DFT results

With DFT-r2SCAN, we obtain for KSbB2O6 (space group Cc) a formation enthalpy of -2.2 eV per atom.
Calculations on the lanthanum indium germanide LaIn2Ge (space group P4mm, No. 99) with DFT-r2SCAN yield a formation enthalpy of -0.6 eV per atom.
Calculations on Rb2CdFCl3 (space group Immm, No. 71) with r2SCAN+D3(BJ)-ATM yield a formation enthalpy of -2.2 eV per atom.
With r2SCAN+U, we obtain for the yttrium titanium oxide Y3TiO6 (space group P21/c, No. 14) a formation enthalpy of -3.7 eV per atom.